## hexagonal perovskite RbNiCl3
r2SCAN+U results
convex hull distance ΔE_hull: 0.0 meV atom⁻¹
mass per unit volume: 3.31 g/cm3